rhombohedral Au$_{2}$GaSb [R3m] | r²SCAN | unscreened plasma energy of free electrons: 7.13 eV | least unscreened plasma energy over polarisations: 6.77 eV | lowest plasmon: 10.66 eV | plasmonic quality −ε1/ε2 at 633 nm: 0.94 | sunlight absorbed by an opaque piece: 24 % | daylight through a 10 nm film: 16 %
ZrTaB3 [Cmcm] | r²SCAN | unscreened plasma energy of free electrons: 4.19 eV | least unscreened plasma energy over polarisations: 3.87 eV | lowest plasmon: 22.19 eV | sunlight absorbed by an opaque piece: 44 % | daylight through a 10 nm film: 22 % | width of hyperbolic range: 0.00 eV
hexagonal Zr$_{6}$RuAl$_{2}$ [P$\bar{6}$2m] | r²SCAN | unscreened plasma energy of free electrons: 3.51 eV | least unscreened plasma energy over polarisations: 2.24 eV | lowest plasmon: 15.62 eV | sunlight absorbed by an opaque piece: 42 % | daylight through a 10 nm film: 22 % | width of hyperbolic range: 0.00 eV
orthorhombic SrIr$_{5}$Zn$_{7}$ [Imm2] | r²SCAN | unscreened plasma energy of free electrons: 2.62 eV | least unscreened plasma energy over polarisations: 1.86 eV | lowest plasmon: 13.84 eV | plasmonic quality −ε1/ε2 at 633 nm: 0.10 | sunlight absorbed by an opaque piece: 40 % | daylight through a 10 nm film: 23 %
cubic HfWCr$_{4}$ [F$\bar{4}$3m] | r²SCAN | unscreened plasma energy of free electrons: 4.11 eV | lowest plasmon: 21.77 eV | sunlight absorbed by an opaque piece: 38 % | daylight through a 10 nm film: 8 % | mean interband ε2 from 800 to 2500 nm: 32
monoclinic Hf$_{2}$Zr$_{2}$Pd [C2/m] | r²SCAN | unscreened plasma energy of free electrons: 3.86 eV | least unscreened plasma energy over polarisations: 3.41 eV | lowest plasmon: 15.89 eV | plasmonic quality −ε1/ε2 at 633 nm: 0.30 | sunlight absorbed by an opaque piece: 37 % | daylight through a 10 nm film: 25 %
tetragonal NbPd$_{6}$Sn [P4/mmm] | r²SCAN | unscreened plasma energy of free electrons: 3.15 eV | least unscreened plasma energy over polarisations: 3.10 eV | lowest plasmon: 19.99 eV | sunlight absorbed by an opaque piece: 38 % | daylight through a 10 nm film: 12 % | width of hyperbolic range: 0.00 eV
hexagonal Y$_{3}$Pd$_{3}$Ag$_{2}$ [P6$_{3}$/mcm] | r²SCAN | unscreened plasma energy of free electrons: 3.47 eV | least unscreened plasma energy over polarisations: 3.05 eV | lowest plasmon: 9.30 eV | plasmonic quality −ε1/ε2 at 633 nm: 0.77 | sunlight absorbed by an opaque piece: 38 % | daylight through a 10 nm film: 45 %
Sc2ZrNi3 [Cmmm] | r²SCAN | unscreened plasma energy of free electrons: 5.27 eV | least unscreened plasma energy over polarisations: 4.75 eV | lowest plasmon: 13.41 eV | sunlight absorbed by an opaque piece: 43 % | daylight through a 10 nm film: 39 % | width of hyperbolic range: 0.00 eV
tetragonal Sc$_{2}$MoNi$_{9}$ [P4/mmm] | r²SCAN | unscreened plasma energy of free electrons: 2.09 eV | least unscreened plasma energy over polarisations: 1.08 eV | lowest plasmon: 14.84 eV | sunlight absorbed by an opaque piece: 37 % | daylight through a 10 nm film: 10 % | width of hyperbolic range: 0.00 eV
tetragonal Hf$_{2}$Ru$_{5}$GeB$_{2}$ [P4/mbm] | r²SCAN | unscreened plasma energy of free electrons: 3.39 eV | least unscreened plasma energy over polarisations: 2.19 eV | lowest plasmon: 22.36 eV | sunlight absorbed by an opaque piece: 51 % | daylight through a 10 nm film: 24 % | width of hyperbolic range: 0.00 eV
tetragonal LaIrIn$_{4}$Ga [P4/mmm] | r²SCAN | unscreened plasma energy of free electrons: 4.87 eV | least unscreened plasma energy over polarisations: 4.24 eV | lowest plasmon: 12.54 eV | plasmonic quality −ε1/ε2 at 633 nm: 0.19 | sunlight absorbed by an opaque piece: 38 % | daylight through a 10 nm film: 22 %